First-principles data

| formula | space group | system | method | lattice thermal conductivity [W/mK] | lattice thermal conductivity κ_pure of isotopically pure material [W/mK] | phonon thermal conductivity for a grain size of 100 nm [W/mK] | lattice thermal diffusivity [mm²/s] | volumetric heat capacity at constant volume [MJ/(m³ K)] | heat-capacity-weighted mean anharmonic linewidth relative to frequency (%) |
|---|---|---|---|---|---|---|---|---|---|
| MnOF | C2/m | at 300 K | r2SCAN+U | 16 | 16 | 11 | 5.4 | 2.92 | 1.7 |